First-principles data

crystal; symmetry; theory; result
monoclinic Ni2 Pt1 Te6; C2/m, No. 12; r²SCAN+rVV10; "EFG Vzz (Ni) -0.64 ×10²¹ V/m²; EFG asymmetry parameter η at the Ni site 0.92; Ni quadrupolar coupling constant CQ (absolute value) 2.50 MHz; maximum nickel nuclear quadrupole resonance (NQR) frequency 1.42 MHz"
Y6Si2Se3S; C2/m; r²SCAN; "EFG Vzz (Si) 0.14 ×10²¹ V/m²; EFG asymmetry parameter η at the Si site 0.37; EFG Vzz (S) -1.19 ×10²¹ V/m²; EFG asymmetry parameter η at the S site 0.05; S quadrupolar coupling constant CQ (absolute value) 2.00 MHz; maximum sulfur nuclear quadrupole resonance (NQR) frequency 1.00 MHz"
orthorhombic Ti1 V1 W2; Immm, No. 71; r²SCAN; "EFG Vzz (Ti) -2.34 ×10²¹ V/m²; EFG asymmetry parameter η at the Ti site 0.27; Ti quadrupolar coupling constant CQ (absolute value) 14.0 MHz; maximum titanium nuclear quadrupole resonance (NQR) frequency 2.97 MHz; EFG Vzz (V) -3.47 ×10²¹ V/m²; EFG asymmetry parameter η at the V site 0.75"
tetragonal Al1 Ru1 Sc1 Zr1; P4mm, No. 99; r²SCAN; "EFG Vzz (Al) -0.18 ×10²¹ V/m²; EFG asymmetry parameter η at the Al site 0.00; Al quadrupolar coupling constant CQ (absolute value) 0.628 MHz; maximum aluminum nuclear quadrupole resonance (NQR) frequency 0.188 MHz"
NaTl2AgSe2; Ibam; r²SCAN+rVV10; "EFG Vzz (Ag) 0.59 ×10²¹ V/m²; EFG asymmetry parameter η at the Ag site 0.94; EFG Vzz (Se) 9.31 ×10²¹ V/m²; EFG asymmetry parameter η at the Se site 0.81"
tetragonal Cu1 O4 Ra2 Sc1; P4/mmm, No. 123; r²SCAN; "EFG Vzz (Ra) 36.2 ×10²¹ V/m²; EFG asymmetry parameter η at the Ra site 0.00; EFG Vzz (Cu) -10.6 ×10²¹ V/m²; EFG asymmetry parameter η at the Cu site 0.00; Cu quadrupolar coupling constant CQ (absolute value) 56.6 MHz; maximum copper nuclear quadrupole resonance (NQR) frequency 28.3 MHz"
monoclinic Ag2 S6 Sc2 U1; C2/m, No. 12; r²SCAN; "EFG Vzz (Ag) 11.0 ×10²¹ V/m²; EFG asymmetry parameter η at the Ag site 0.66; EFG Vzz (Sc) -0.74 ×10²¹ V/m²; EFG asymmetry parameter η at the Sc site 0.88; Sc quadrupolar coupling constant CQ (absolute value) 3.96 MHz; maximum scandium nuclear quadrupole resonance (NQR) frequency 0.778 MHz"
hexagonal Au3 Rh2 Ti3; P6̄2m, No. 189; r²SCAN; "EFG Vzz (Ti) 3.40 ×10²¹ V/m²; EFG asymmetry parameter η at the Ti site 0.49; Ti quadrupolar coupling constant CQ (absolute value) 20.3 MHz; maximum titanium nuclear quadrupole resonance (NQR) frequency 4.25 MHz; EFG Vzz (Rh) 5.33 ×10²¹ V/m²; EFG asymmetry parameter η at the Rh site 0.00"
RhBi2; P21/c; r²SCAN; "EFG Vzz (Rh) 3.63 ×10²¹ V/m²; EFG asymmetry parameter η at the Rh site 0.68"
monoclinic Bi1 Br2 I4 Tl3; C2, No. 5; r²SCAN+rVV10; "EFG Vzz (Bi) -7.76 ×10²¹ V/m²; EFG asymmetry parameter η at the Bi site 0.15; Bi quadrupolar coupling constant CQ (absolute value) 79.2 MHz; maximum bismuth nuclear quadrupole resonance (NQR) frequency 13.2 MHz; EFG Vzz (Br) 16.4 ×10²¹ V/m²; EFG asymmetry parameter η at the Br site 0.51"
CsAgBrF; P63mc; r²SCAN+rVV10; "EFG Vzz (Br) -15.9 ×10²¹ V/m²; EFG asymmetry parameter η at the Br site 0.00; Br quadrupolar coupling constant CQ (absolute value) 119 MHz; maximum bromine nuclear quadrupole resonance (NQR) frequency 59.3 MHz; EFG Vzz (F) 5.52 ×10²¹ V/m²; EFG asymmetry parameter η at the F site 0.00"
LiMgPd2Al2; P-3m1; r²SCAN; "EFG Vzz (Al) -1.23 ×10²¹ V/m²; EFG asymmetry parameter η at the Al site 0.00; Al quadrupolar coupling constant CQ (absolute value) 4.35 MHz; maximum aluminum nuclear quadrupole resonance (NQR) frequency 1.31 MHz"
ThAs8O18; C2/c; r²SCAN; "EFG Vzz (Th) -9.97 ×10²¹ V/m²; EFG asymmetry parameter η at the Th site 0.40; Th quadrupolar coupling constant CQ (absolute value) 750 MHz; maximum thorium nuclear quadrupole resonance (NQR) frequency 218 MHz"
tetragonal Ge2 Ru2 Y1; I4/mmm, No. 139; r²SCAN; "EFG Vzz (Ge) 6.98 ×10²¹ V/m²; EFG asymmetry parameter η at the Ge site 0.00; Ge quadrupolar coupling constant CQ (absolute value) 33.1 MHz; maximum germanium nuclear quadrupole resonance (NQR) frequency 5.51 MHz"
monoclinic La1 O5 Si1 Ti1; C2/c, No. 15; r²SCAN+U; "EFG Vzz (La) 23.8 ×10²¹ V/m²; EFG asymmetry parameter η at the La site 0.46; La quadrupolar coupling constant CQ (absolute value) 118 MHz; maximum lanthanum nuclear quadrupole resonance (NQR) frequency 24.8 MHz; EFG Vzz (Ti) -4.73 ×10²¹ V/m²; EFG asymmetry parameter η at the Ti site 0.09"
trigonal Ba3 Mg1 O9 Te2; P3̄m1, No. 164; r²SCAN; "EFG Vzz (Mg) 0.17 ×10²¹ V/m²; EFG asymmetry parameter η at the Mg site 0.00; Mg quadrupolar coupling constant CQ (absolute value) 0.803 MHz; maximum magnesium nuclear quadrupole resonance (NQR) frequency 0.241 MHz; EFG Vzz (Te) -10.3 ×10²¹ V/m²; EFG asymmetry parameter η at the Te site 0.00"
ScRhSb2; P-3m1; r²SCAN; "EFG Vzz (Sc) -4.03 ×10²¹ V/m²; EFG asymmetry parameter η at the Sc site 0.00; Sc quadrupolar coupling constant CQ (absolute value) 21.5 MHz; maximum scandium nuclear quadrupole resonance (NQR) frequency 4.60 MHz; EFG Vzz (Rh) 1.57 ×10²¹ V/m²; EFG asymmetry parameter η at the Rh site 0.00"
WO2F; C2/c; r²SCAN+U; "EFG Vzz (W) 55.8 ×10²¹ V/m²; EFG asymmetry parameter η at the W site 0.67; EFG Vzz (O) -2.91 ×10²¹ V/m²; EFG asymmetry parameter η at the O site 0.46; O quadrupolar coupling constant CQ (absolute value) 1.80 MHz; maximum oxygen nuclear quadrupole resonance (NQR) frequency 0.521 MHz"
trigonal Hf1 Li2 N2; P3̄m1, No. 164; r²SCAN; "EFG Vzz (Li) 0.017 ×10²¹ V/m²; EFG asymmetry parameter η at the Li site 0.00; Li quadrupolar coupling constant CQ (absolute value) 0.017 MHz; maximum lithium nuclear quadrupole resonance (NQR) frequency 0.008 MHz; EFG Vzz (Hf) 5.99 ×10²¹ V/m²; EFG asymmetry parameter η at the Hf site 0.00"
NaCoVSe3; P21/m; r²SCAN; "EFG Vzz (Na) 0.54 ×10²¹ V/m²; EFG asymmetry parameter η at the Na site 0.38; Na quadrupolar coupling constant CQ (absolute value) 1.35 MHz; maximum sodium nuclear quadrupole resonance (NQR) frequency 0.693 MHz; EFG Vzz (Co) -3.53 ×10²¹ V/m²; EFG asymmetry parameter η at the Co site 0.86"
monoclinic Ag1 I4 In2 Li1; P2/m, No. 10; r²SCAN+rVV10; "EFG Vzz (Li) 0.008 ×10²¹ V/m²; EFG asymmetry parameter η at the Li site 0.50; Li quadrupolar coupling constant CQ (absolute value) 0.0077 MHz; maximum lithium nuclear quadrupole resonance (NQR) frequency 0.004 MHz; EFG Vzz (Ag) 0.66 ×10²¹ V/m²; EFG asymmetry parameter η at the Ag site 0.15"
monoclinic Mn3 O8 P2; P2₁/c, No. 14; r²SCAN+U; "EFG Vzz (P) 0.67 ×10²¹ V/m²; EFG asymmetry parameter η at the P site 0.77"
YPdIn3; Pnma; r²SCAN; "EFG Vzz (Y) 3.89 ×10²¹ V/m²; EFG asymmetry parameter η at the Y site 0.38; EFG Vzz (Pd) 1.73 ×10²¹ V/m²; EFG asymmetry parameter η at the Pd site 0.59; Pd quadrupolar coupling constant CQ (absolute value) 27.6 MHz; maximum palladium nuclear quadrupole resonance (NQR) frequency 7.82 MHz"
orthorhombic C₁₀H₁₃Br₂N; Fdd2, No. 43; r²SCAN+rVV10; "EFG Vzz (N) -11.7 ×10²¹ V/m²; EFG asymmetry parameter η at the N site 0.02; N quadrupolar coupling constant CQ (absolute value) 5.78 MHz; maximum nitrogen nuclear quadrupole resonance (NQR) frequency 4.36 MHz; EFG Vzz (Br) 70.1 ×10²¹ V/m²; EFG asymmetry parameter η at the Br site 0.01"